compound	space group	method	result
CuPtMn	Pmmm	r²SCAN	cell volume V (24 atoms) 327.8 Å³
Al₄S₄TeSe	Cm	LDA	volume of the unit cell (20 atoms) 425.6 Å³